Computed values

Formula & Space group & Method & Result \\
\hline
Pd₈In₂P & Immm, orthorhombic & r²SCAN & 3p-projected electron count per P site in the occupied bands 3.4; occupied P 3p band centre relative to EF -5.17 eV \\
calcium chromite (CaCr₂O₄) & Fd3̄m, cubic & r2SCAN+U & 3d-projected electron count per Cr site in the occupied bands 4.1; occupied Cr 3d band centre relative to the VBM -2.24 eV; 2p-projected electron count per O site in the occupied bands 5.1; occupied O 2p band centre relative to the VBM -3.39 eV \\
CsBa₂Zn₂F₉ & R3m, rhombohedral & r²SCAN & 5p-projected electron count per Cs site in the occupied bands 5.9; occupied Cs 5p band centre relative to the VBM -4.76 eV; 5p-projected electron count per Ba site in the occupied bands 6.0; occupied Ba 5p band centre relative to the VBM -9.71 eV; 3d-projected electron count per Zn site in the occupied bands 10; occupied Zn 3d band centre relative to the VBM -2.96 eV \\
C₂₂H₁₆F₆O₂S₂ & P1̄, triclinic & r2SCAN+rVV10 & 3p-projected electron count per S site in the occupied bands 3.9; occupied S 3p band centre relative to the VBM -3.34 eV; 2p-projected electron count per F site in the occupied bands 5.0; occupied F 2p band centre relative to the VBM -7.04 eV \\
Ac₄CoBr₅ & Immm, orthorhombic & r2SCAN+rVV10 & 3d-projected electron count per Co site in the occupied bands 7.8; occupied Co 3d band centre relative to EF -1.77 eV; 6d-projected electron count per Ac site in the occupied bands 1.9; occupied Ac 6d band centre relative to EF -2.59 eV; 5f-projected electron count per Ac site in the occupied bands 0.3; occupied Ac 5f band centre relative to EF -3.25 eV \\
Ti₄Ag₃ & I4/mmm, tetragonal & r²SCAN & 3d-projected electron count per Ti site in the occupied bands 2.9; occupied Ti 3d band centre relative to EF -1.36 eV; 4d-projected electron count per Ag site in the occupied bands 9.8; occupied Ag 4d band centre relative to EF -5.19 eV \\
uranium tetraaluminide (UAl₄) & Imma, orthorhombic & r²SCAN & 6d-projected electron count per U site in the occupied bands 3.3; occupied U 6d band centre relative to EF -2.71 eV; 5f-projected electron count per U site in the occupied bands 2.9; occupied U 5f band centre relative to EF -0.67 eV; 3p-projected electron count per Al site in the occupied bands 1.9; occupied Al 3p band centre relative to EF -3.31 eV \\
K₃AuSe₂ & R3̄c, rhombohedral & r2SCAN+rVV10 & 3p-projected electron count per K site in the occupied bands 6.0; occupied K 3p band centre relative to the VBM -13.36 eV; 5d-projected electron count per Au site in the occupied bands 9.7; occupied Au 5d band centre relative to the VBM -3.02 eV; 4p-projected electron count per Se site in the occupied bands 5.1; occupied Se 4p band centre relative to the VBM -1.09 eV \\
Ba₂Ir₂As₂N & P1̄, triclinic & r²SCAN & 4p-projected electron count per As site in the occupied bands 3.9; occupied As 4p band centre relative to EF -3.79 eV; 2p-projected electron count per N site in the occupied bands 4.1; occupied N 2p band centre relative to EF -5.57 eV \\
Cu₆IrO₈Cl & Fm3̄m, cubic & r2SCAN+U & 3p-projected electron count per Cl site in the occupied bands 5.7; occupied Cl 3p band centre relative to the VBM -2.16 eV \\
MoO2F2 & Pmc21 & r2SCAN+rVV10 & 4d-projected electron count per Mo site in the occupied bands 3.2; occupied Mo 4d band centre relative to the VBM -4.29 eV; 2p-projected electron count per O site in the occupied bands 4.6; occupied O 2p band centre relative to the VBM -2.38 eV; 2p-projected electron count per F site in the occupied bands 5.4; occupied F 2p band centre relative to the VBM -2.86 eV \\
ScNi₃P₂ & C2/m, monoclinic & r²SCAN & 3d-projected electron count per Sc site in the occupied bands 2.0; occupied Sc 3d band centre relative to EF -2.91 eV; 3d-projected electron count per Ni site in the occupied bands 8.9; occupied Ni 3d band centre relative to EF -2.58 eV; 3p-projected electron count per P site in the occupied bands 3.9; occupied P 3p band centre relative to EF -5.27 eV \\
CsLuHgTe₃ & Cmcm, orthorhombic & r2SCAN+rVV10 & 5p-projected electron count per Cs site in the occupied bands 6.0; occupied Cs 5p band centre relative to the VBM -8.86 eV; 5d-projected electron count per Lu site in the occupied bands 1.9; 4f-projected electron count per Lu site in the occupied bands 14; occupied Lu 4f band centre relative to the VBM -5.36 eV; 5d-projected electron count per Hg site in the occupied bands 9.9 \\
lithium orthoplumbate (Li₄PbO₄) & Cmcm, orthorhombic & r²SCAN & 6s-projected electron count per Pb site in the occupied bands 0.9; occupied Pb 6s band centre relative to the VBM -6.27 eV; 6p-projected electron count per Pb site in the occupied bands 1.0; occupied Pb 6p band centre relative to the VBM -2.53 eV; 2p-projected electron count per O site in the occupied bands 5.2; occupied O 2p band centre relative to the VBM -1.26 eV \\
BaCaHgBi₂ & Cmc2₁, orthorhombic & r2SCAN+rVV10 & 5p-projected electron count per Ba site in the occupied bands 6.0; occupied Ba 5p band centre relative to EF -14.26 eV; 5d-projected electron count per Hg site in the occupied bands 9.9; occupied Hg 5d band centre relative to EF -7.65 eV; 6s-projected electron count per Bi site in the occupied bands 1.9; occupied Bi 6s band centre relative to EF -10.93 eV \\
NaZnInF₄ & P2₁/m, monoclinic & r²SCAN & 2p-projected electron count per F site in the occupied bands 5.7; occupied F 2p band centre relative to the VBM -3.48 eV \\